Calculations on BrClCs2 (P4/mmm, #123) with PET-OMAD-S (machine-learned potential) yield a cell volume V of 175.3 Å³ and a number of formula units Z of 1. Calculations on CuSTeZn (R3m, #160) with r2SCAN yield a cell volume V (hexagonal axes) of 265.0 Å³ and a number of atoms in the cell of 12. With LDA, we obtain for LiScS2 (P-6m2) a cell volume V of 79.54 Å³, a number of formula units Z of 1 and a volume per atom of 19.89 Å³. Calculations on AsGa3Sb2 (P3m1, #156) with PET-OMat-S (machine-learned potential) yield a cell volume V (6 atoms) of 167.7 Å³ and a volume per atom of 27.95 Å³. Calculations on HfSSe (P21/m, #11) with SevenNet-0+D3(BJ) (machine-learned potential) yield a cell volume V (6 atoms) of 136.4 Å³. Calculations on Hg2SeTe5Zn4 (P3m1, #156) with HSE06 yield a cell volume V (Z = 1) of 360.0 Å³. Calculations on LiPaS4Sn (Imma, #74) with r2SCAN+rVV10 yield a cell volume V (Z = 4) of 723.8 Å³. With r2SCAN+D4, we obtain for C7H9N (Fdd2) a cell volume V (136 atoms) of 1237 Å³. Calculations on Sc (Fm-3m) with MACE-MPA-0 (machine-learned potential) yield a cell volume V (4 atoms) of 98.87 Å³. With r2SCAN, we obtain for LiO4ScZr (Pmn21, #31) a cell volume V of 167.0 Å³ and a number of atoms in the cell of 14. With r2SCAN, we obtain for Ni3PdSi4 (I4mm, #107) a cell volume V of 194.0 Å³ and a number of formula units Z of 2. Calculations on GaO5PbPu (C2/c, #15) with r2SCAN+U yield a cell volume V (Z = 4) of 489.9 Å³ and a volume per atom of 15.31 Å³. With vdW-DF3-opt2, we obtain for rutile manganese(II) fluoride (P42/mnm, #136) a cell volume V (Z = 2) of 78.42 Å³ and a volume per atom of 13.07 Å³. Calculations on K2TiRuC6 (Fm-3m) with OFR2 yield a cell volume V of 549.4 Å³ and a number of atoms in the cell of 40. Calculations on Mo2NbO8V (Pmmm, #47) with PBEsol (remark: doubtful) yield a cell volume V (Z = 1) of 129.2 Å³. With PBE, we obtain for ordered Hf0.75Zr0.25S2 (C2/m, #12) a cell volume V (24 atoms) of 527.0 Å³. Calculations on ordered GeSe0.8Te0.2 (I4/mmm, #139) with PET-OMat-S (machine-learned potential) yield a cell volume V (20 atoms) of 474.7 Å³. With PET-MAD-S 1.6 (machine-learned potential), we obtain for rock-salt ScN (Fm-3m) a cell volume V (8 atoms) of 89.86 Å³. Calculations on CdS2Sn (R-3m, #166) with PET-OMat-S (machine-learned potential) yield a cell volume V (hexagonal axes, Z = 3) of 275.9 Å³. With r2SCAN, we obtain for Al12Mg16Y (I-43m, #217) a cell volume V (58 atoms) of 1144 Å³ and a volume per atom of 19.73 Å³. With r2SCAN+rVV10, we obtain for AcK3Np2Se6 (C2/m, #12) a cell volume V (24 atoms) of 757.4 Å³. With PET-OMAD-S (machine-learned potential), we obtain for ordered Cd0.2Hg0.8Se0.2Te0.8 (Imm2, #44) a cell volume V (20 atoms) of 667.2 Å³. Calculations on NiAs-type MgTe (P63/mmc) with PBE+D3(BJ) yield a cell volume V of 101.4 Å³ and a number of formula units Z of 2. Calculations on GeSiTi (F222, #22) with CHGNet 0.3.0 (machine-learned potential) yield a cell volume V of 364.8 Å³ and a number of formula units Z of 8.